r2SCAN predicts that tetragonal Ga3CuP2Te2 (space group P-4m2) has a volume of the conventional unit cell (8 atoms) of 188.5 Å³ and a volume per atom of 23.56 Å³.

r2SCAN predicts that ScHfZnGa (space group P4mm) has a volume of the conventional unit cell (4 atoms) of 72.20 Å³.